Computed values

Within r²SCAN+rVV10 with independent particles and r²SCAN+rVV10's gap, where absorption reaches 1 per μm, RbSnAs (rubidium tin arsenide) (space group P63mc) is found to have an absorption onset (α = 1 μm⁻¹) of 1.12 eV.
NaSbF6 (space group Fm-3m) (gap: HSE06, wavelength: 589, thickness: 500) was studied in r²SCAN with independent particles and HSE06's gap, where absorption reaches 1 per μm, where its absorption onset (α = 1 μm⁻¹) equals 8.42 eV.
Within r²SCAN+rVV10 with independent particles and HSE06's gap, where absorption reaches 1 per μm, Ra3B2Se6 (space group R-3c) (remark: by direct transitions alone, 0.19 eV above the indirect gap) is found to have an absorption onset (α = 1 μm⁻¹) of 3.51 eV.
ordered CsAuBr0.5Cl2.5 (space group I4mm) was studied in r²SCAN+rVV10 with independent particles and HSE06's gap, where absorption reaches 1 per μm (remark: by direct transitions alone, 0.05 eV above the indirect gap), where its absorption onset (α = 1 μm⁻¹) equals 1.09 eV.